First-principles data

Pm-3m FeRh(110) on Fm-3m Au(110)
functional: r2SCAN+rVV10
W_sep: 3.07 J m-2
minimum distance across the interface d_min: 2.59 angstrom
V_CPD: -0.0373 eV

pseudocubic Si3P4 (space group P-43m)
functional: PBE0-1/3
calculated smallest valence-to-conduction band gap at the same k-point: 2.220 eV